| Crystal | Space group | Method | Result |
|---|---|---|---|
| HfTiTaN3 | P3m1, No. 156 | PET-OMAD-S (machine-learned potential) | conventional cell volume (Z = 1) 62.33 Å³ |
| TiGe3As4O2 | P1, No. 1 | DFT-PBE | conventional cell volume (Z = 1) 229.4 Å³ |
| YCuTe2 | P-3m1 | PET-MAD-S 1.6 (machine-learned potential) | conventional cell volume (4 atoms) 104.0 Å³ |
| NaLi2GdBi2 | P-3m1, No. 164 | DFT-r2SCAN | conventional cell volume (Z = 1) 147.0 Å³ |
| HoNiBi2 | P4/nmm, No. 129 | DFT-r2SCAN | volume of the unit cell (8 atoms) 189.7 Å³ |
| IrRhAl2 | P4/mmm, No. 123 | PET-OMat-S (machine-learned potential) | cell volume V (Z = 1) 54.38 Å³ |
| BaTeO2(SO4) | P21 | DFT-r2SCAN | unit cell volume (Z = 4) 572.4 Å³ |
| UFeGa5 | P4/mmm, No. 123 | DFT-r2SCAN | volume of the unit cell 123.3 Å³; number of atoms in the cell 7; volume per atom 17.62 Å³ |